According to r²SCAN with HSE06 band edges, Re on GaAs(110) (remark: this method failed a lab check: a barrier's change between two contacts on one III–V crystal; this method failed a lab check: a barrier's change between two nitrides or other such compounds on Si or Ge) has a barrier height Φ_Bn of 0.39 eV and a barrier height Φ_Bp of 0.84 eV. When Re on GaAs is measured, the Schottky barrier for electrons is 0.87 eV (film, 1e+16 carriers per cm³, MOCVD-grown GaAs, metal deposited in UHV, I-V).
According to r2SCAN, monoclinic NiAu₂Sn₄ (C2/m, #12) has a bulk modulus of 84 GPa.
At the r2SCAN level, orthorhombic SiO₂ (silica) (C222₁, #20) shows a max. EO coefficient r_ij of 0.22 pm/V, a maximum electro-optic figure of merit n³r of 0.68 pm/V and a max. EO figure of merit n³r/ε_r (ε_r parallel to the field) of 0.18 pm/V.
According to r²SCAN+U, trigonal MnInAlF₆ (P312, #149) has an E_above_hull of 50 meV/atom and a calculated density of 3.58 g/cm^3.
According to r²SCAN+rVV10, Na(110) on TaC(110) (rock salt structure) has a reversible work per unit area to separate the interface into two free surfaces of 1.92 J/m², an effective work of adhesion min(W_sep, 2γ_metal) of 0.53 J/m², a wetting angle of 0 ° and an interfacial distance of 2.03 angstrom.
At the vdW-DF level, cubic Sr₂ScAgO₆ (Fm3̄m, #225) (remark: doubtful: it includes the strain energy of another functional's geometry) shows a ΔE_f of -2.2 eV atom⁻¹.
At the HSE06 level, a missing Ca atom in cubic Ca₂NF (calcium nitride fluoride) (Fd3̄m, #227) shows a transition level ε(3+/4+) measured from the VBM of 0.75 eV, a transition level ε(3+/4+) measured down from the CBM of 2.25 eV, a transition level ε(1−/1+) measured from the VBM of 1.09 eV, a transition level ε(1−/1+) measured down from the CBM of 1.90 eV, a transition level ε(2−/1−) measured from the VBM of 1.36 eV and a transition level ε(2−/1−) measured down from the CBM of 1.64 eV.
According to r2SCAN, monoclinic Sb₇O₅F₁₁ (C2, #5) has an E_above_hull of 24 meV/atom, a cohesive energy of 3.91 eV atom⁻¹, a calculated density of 5.16 g/cm^3 and a formation energy per atom including spin-orbit coupling of -2.080 eV atom⁻¹.
According to PET-OMAD-S (machine-learned potential), tetragonal Mg₃Cu₂Tl (P4/mmm, #123) has a ΔE_f of -0.1 eV atom⁻¹.
According to r²SCAN + spin-orbit coupling, VNi2Ru (P4/mmm) has a spin contribution to the magnetization of 0.18 T.
According to r2SCAN, orthorhombic ZrFeGa (Imma, #74) has an ε″ (interband, 3 eV) of 14 and an ε″ (interband, 5 eV) of 9.0.
At the r2SCAN level, monoclinic La₄PNS₂ (P2/m, #10) shows a free-carrier plasma energy without interband screening of 3.48 eV, a lowest bare plasma energy over all polarisations of 3.32 eV, a position of the lowest plasmon resonance of 1.65 eV, an above-plasmon transparency window width of 0.60 eV, a solar energy absorption of an opaque layer of 59 % and a VLT (10 nm film) of 82 %.
According to r2SCAN, hexagonal Sr₃Al₅ (P6₃/mmc, #194) has a number of 3p electrons per aluminum atom in filled states of 2.6 and a mean energy of the filled aluminum 3p states measured from the Fermi level of -2.23 eV.
According to r²SCAN + spin-orbit coupling, electron transport in rhombohedral Al₂CO (aluminum monoxycarbide) (R3̄m, #166) has a thermopower at 600 K for a doping level of 1e+18 cm⁻³ of -439 uV/K, a thermopower at 600 K for a doping level of 1e+19 cm⁻³ of -246 uV/K and a thermopower at 600 K for a doping level of 1e+20 cm⁻³ of -89 uV/K.
According to r2SCAN, LaNiO2 (P4/mmm) has a ΔE_f of -2.5 eV atom⁻¹.
At the r²SCAN+U level, monoclinic Li₃MnAsO₆ (C2, #5) shows a principal component of the electric field gradient at the manganese site of 1.52 ×10²¹ V/m², an asymmetry parameter of the electric field gradient at Mn of 0.55, a size of the Mn NMR quadrupolar coupling C_Q of 12.1 MHz, a highest nuclear quadrupole resonance frequency of manganese of 3.46 MHz, a principal component of the electric field gradient at the arsenic site of 2.37 ×10²¹ V/m² and an asymmetry parameter of the electric field gradient at As of 0.16.